Computed values

When intermetallic ScAuGaAl4 (space group P4/mmm, no. 123) is calculated with HSE06 (remark: without LO-TO splitting), the ω_max(Γ) is 325 cm-1.
When the (100) surface plane of Tb4Fe3B6 (terbium iron boride) (space group C2/m, no. 12) (terminated by Tb over FeB2 and, on the other side, terminated by Fe over 2 B) is calculated with r2SCAN, the average surface energy is 1.81 J/m2 and the mean direction-averaged surface stress (tensile positive) is 1.8 N/m.
We ran r²SCAN+SOC on Sc5Fe2Au (space group I4/mcm) and found that its MCA constant is -1.69 MJ/m³, its MAE is -0.84 meV per magnetic atom and its spin magnetization μ₀M is 0.12 T.
When BaIrO3 (space group C2/c) is calculated with r2SCAN, the L* (CIELAB colour) is 52, the a* value is -1, the CIELAB b* is 1 and the C*_ab is 2.
We ran r²SCAN+rVV10 shifted to the HSE06 gap on CuAu-type In0.5Ga0.5As and found that its calculated blueshift of the absorption onset from the bandgap is 0.11 eV, its direct optical absorption onset E_onset at 10 μm⁻¹ is 2.21 eV, its linear absorption coefficient (direct transitions, 589 nm) is 8.2 per μm and its limiting efficiency of a 0.5-micrometre-thick solar cell based on the direct absorption spectrum is 21.4 %.
We ran r2SCAN on Ta2PtAl3 (space group R-3m) and found that its real permittivity ε′ at 633 nm is 3.6 and its ε″(633 nm) is 22.
We ran r²SCAN+rVV10 on the cubic TiN(100)/hexagonal MoSe2(0001) interface (remark: this method failed a lab check: work of separation) and found that its interface separation energy is 0.790 J/m2.
We ran r²SCAN+U+rVV10 on Cs2WBr2F4 (space group I4/mmm, no. 139) and found that its Curie-Weiss temperature θ_CW is -5.7 K.
When Pt2Ag4Au3 (space group C2/m) is calculated with r2SCAN, the avg. Bader vol. (Pt) is 17.8 Å³, the avg. Bader vol. (Ag) is 15.3 Å³ and the avg. Bader vol. (Au) is 18.0 Å³.
We ran PBEsol+DMFT on intermetallic TiAg (space group R-3m, no. 166) and found that its largest long-lived d-shell local moment in the paramagnetic state is 0.369 μ_B, its maximum short-time (τ = 0) d-shell moment is 1.736 μ_B and its ratio of the quasiparticle effective mass to the band mass is 1.298.
We ran r2SCAN on ordered Ga0.75Al0.25 (space group Cmmm, no. 65) and found that its unscreened Drude plasma energy is 12.00 eV, its lowest bare plasma energy over all polarisations is 11.76 eV, its energy of the lowest plasmon mode is 14.17 eV, its LSPR quality factor −ε′/ε″ (λ = 633 nm) is 4.3, its solar absorptance at zero transmittance is 6 % and its visible light transmission (VLT) through a 10 nm film is 8 %.
When Pd3AuGa4 (space group R3) is calculated with r2SCAN, the optical absorption per unit volume of a small spherical particle in water between 400 and 700 nm is 13 μm²/μm³ and the optical absorption per unit volume of a small spherical particle in water between 700 and 1350 nm is 4.3 μm²/μm³.
We ran r²SCAN+SOC on CB electrons in LaMg2NbN4 (lanthanum magnesium niobium nitride) (space group Pmn2_1, no. 31) and found that its (PF/τ)_max (300 K) is 5.7 ×10¹⁰ W/(m K² s), its (PF/τ)_max (600 K) is 16 ×10¹⁰ W/(m K² s) and its (PF/τ)_max (900 K) is 27 ×10¹⁰ W/(m K² s).
We ran r²SCAN+rVV10 on NaTl2Br3 (sodium thallium bromide) (space group Immm, no. 71) and found that its electron density-of-states effective mass is 0.70 m_0, its effective DOS N_c (T = 300 K) is 1.5e+19 cm^-3, its ΔE to next CB is 0.96 eV, its hole mass is 0.73 m_0, its density of states effective mass of holes is 1.3 m_0 and its VB effective density of states at 300 K is 3.7e+19 cm^-3.
We ran HSE06 on Na2TlTiCl6 (sodium thallium titanium chloride) (space group P1, no. 1) and found that its calculated bandgap energy is 2.66 eV.
When Ni3Co2Se8 (nickel cobalt selenide) (space group C2/m, no. 12) is calculated with r2SCAN, the Co–Se nearest-neighbor distance is 2.31 Å and the Ni–Se nearest-neighbor distance is 2.35 Å.
When intermetallic Co2NiPd6 (space group C2/m, no. 12) is calculated with r2SCAN, the density of electronic states at ε_F is 0.75 per eV per atom.
When La4N2Te3 (space group Pnma, no. 62) (temp. 600 K) is calculated with r²SCAN+rVV10, the κ_ph ∥ a is 0.68 W/m-K, the lattice thermal conductivity along the b axis is 1.1 W/m-K and the phonon thermal conductivity parallel to c is 0.75 W/m-K.
We ran r2SCAN on Cs3BI6 (space group P3, no. 143) and found that its volume is 49.3 Å^3/atom.
We ran r²SCAN with HSE06 band edges on a nitrogen atom occupying an oxygen lattice site (N_O) in Ba2MgB6O12 (space group R-3, no. 148) (Wyckoff position 18f (0.05, 0.22, 0.41), at the chemical potential limit most favorable to the defect) and found that its energy of defect formation with the Fermi level at the gap centre is 1.63 eV.
We ran r2SCAN on La2RhPt3Sn4 (space group P-4m2) and found that its Drude plasma energy ħΩ_p is 3.71 eV, its RMS Fermi velocity is 4.56 ×10⁵ m/s, its ρ_0 × λ is 16.9 ×10⁻¹⁶ Ω m², its smallest principal plasma frequency is 1.79 eV, its maximum plasma frequency is 4.37 eV and its electrical resistivity times electron mean free path (ρ·λ) for transport along the best axis is 12.3 ×10⁻¹⁶ Ω m².
When a nitrogen atom occupying an oxygen lattice site (N_O) in RbSmO2 (rubidium samarium oxide) (space group R-3m, no. 166) is calculated with r²SCAN with HSE06 band edges, the luminescence band width at 300 K for capture of an electron by the defect with charge 0 is 0.60 eV.
We ran r²SCAN+rVV10 on BaAu2SiTe4 (space group I222, no. 23) and found that its phonon band center is 117 cm-1, its Debye temp. (from avg. phonon frequency) is 224 K, its width of the largest phonon bandgap is 152 cm-1, its energy of zero-point lattice vibrations is 21.7 meV per atom and its specific isochoric heat capacity c_v at T = 298 K is 0.179 J g⁻¹ K⁻¹.
We ran r2SCAN on the carbon–fluorine complex (C_O–F_O) in low quartz (SiO2) (remark: C_O–F_O(+1) has rearranged away from the named sites; C_O–F_O(0) has rearranged away from the named sites) and found that its (+/0) CTL above the VBM is 0.65 eV.
We ran r2SCAN on intermetallic Dy4NiRh3 (space group Pmmm, no. 47) and found that its shear modulus G is 36 GPa and its Young's modulus is 99 GPa.
When intermetallic Zr3Fe2In3 (space group P-62m, no. 189) is calculated with r2SCAN, the real permittivity ε′ at 633 nm is 1.2 and the ε″(633 nm) is 20.
When a lithium atom occupying a palladium lattice site (Li_Pd) in FeCoPd2P2 (iron cobalt palladium phosphide) (space group P-4m2, no. 115) (1/8 substitution) is calculated with r2SCAN, the density of states N(E) averaged over approximately E_F ± 0.4 eV is 0.504 states/eV per atom.
We ran r2SCAN on intermetallic Fe4CuZn4 (space group I4/mmm, no. 139) and found that its real permittivity ε′ at 633 nm is -6.2 and its ε″(633 nm) is 15.
We ran r²SCAN+rVV10 on YGaTe2 (yttrium gallium telluride) (space group R-3m, no. 166) and found that its B/G is 1.35, its longitudinal sound velocity is 3.54 km s⁻¹, its transverse elastic wave velocity v_t is 2.16 km s⁻¹, its mean sound speed is 2.38 km s⁻¹, its Debye temperature T_D is 227 K and its theoretical minimum κ_L is 0.45 W/m-K.
We ran r2SCAN on DyTmO2(CN2) (space group P3m1, no. 156) (remark: 4f levels left out) and found that its energy above the ground-state hull is 2 meV per atom and its theoretical density is 7.08 g/cm3.
We ran r²SCAN+SOC on p-type transport in BeGeN2 (space group I-42d, no. 122) and found that its (PF/τ)_max (300 K) is 23 ×10¹⁰ W/(m K² s), its (PF/τ)_max (600 K) is 64 ×10¹⁰ W/(m K² s) and its (PF/τ)_max (900 K) is 110 ×10¹⁰ W/(m K² s).
We ran HSE06 on zircon-type LuVO4 (space group I41/amd) (+1.6% biaxial strain in the (001) plane) and found that its lattice strain perpendicular to the (001) planes is -0.839 %.